Crystal & Symmetry & System & Functional & Remark & Result \\
\hline
orthorhombic BaMg2Cu & Cmcm & - & r²SCAN & - & imaginary part of the dielectric constant due to interband transitions at 0.5 eV 70; imaginary part of the dielectric constant due to interband transitions at 0.75 eV 46; imaginary part of the dielectric constant due to interband transitions at 1 eV 30; imaginary part of the dielectric constant due to interband transitions at 1.25 eV 22; imaginary part of the dielectric constant due to interband transitions at 1.5 eV 16; imaginary part of the dielectric constant due to interband transitions at 2 eV 18 \\
orthorhombic Ru2PtNi & Cmmm & +2.4% (100) biaxial strain, out-of-plane dimension fixed & GGA-PBEsol & - & λ_ep 0.740; electronic mean free path ℓ at room temperature 2.687 nm \\
LiZn5F12 & Cmmm & - & r²SCAN & - & Zn 3d partial density of states at the Fermi level per eV per Zn atom 0.41; F 2p partial density of states at the Fermi level per eV per F atom 0.28 \\
amorphous 54.3Y2O3–18.1Sc2O3–15.5ZrO2–12.1HfO2 (mol%) & - & - & r²SCAN+rVV10 & a learned potential made the glass & density 5.25 g/cm3 \\
orthorhombic Sr3BiP & Pnma & T = 600 K & r²SCAN+rVV10 & - & cutoff frequency for 50% of the phonon heat transport in 100 nm grains 52 1/cm; cutoff frequency for 90% of the phonon heat transport in 100 nm grains 153 1/cm \\
(0 1 0)-oriented monoclinic CuCdAlTe3 surface & Cm & 6.5 Å thick film & GGA-PBEsol & - & conduction band minimum below the vacuum level 4.4 eV \\
tetragonal MgCoP & P4/nmm & - & r²SCAN & - & shear modulus μ 74.4 GPa; elastic modulus (E) 184 GPa; Poisson's ratio 0.24; density 4.59 g/cm3; modulus of hydrostatic compression 116 GPa; universal anisotropic index 0.03 \\
rhombohedral Mg7Mn3V3O13 & R3 & - & r²SCAN & - & largest atomic magnetic moment 4.13 μ_B; saturation magnetisation μ_0M_s 0.00 T; energy of the lowest non-ferromagnetic order relative to the ferromagnetic state -190 meV per magnetic atom \\